Compound & Symmetry & Case & Method & Remark & Dissociative adsorption barrier of gas-phase H$_2$ (r2SCAN) [eV] & r2SCAN H$_2$* dissociation barrier [eV] & r²SCAN transition state energy for dissociative chemisorption of H$_2$ [eV] & Final-state energy for H$_2$ dissociation onto adjacent sites (r2SCAN) [eV] \\
\hline
HoNi2Ge2 & I4/mmm & (103) surface & r2SCAN & on (103), nearest to Ni & 0.19 & 0.44 & 0.19 & 0.14 \\